Simulation summary

With a dielectric-dependent hybrid + SOC, we obtain for the β-Ga1.25Al0.75O3/β-Ga0.5Al1.5O3 heterojunction on β-Ga1.25Al0.75O3(001) (remark: this method failed a lab check: barrier for holes) a barrier height for holes going from the first layer to the second layer of 0.225 eV.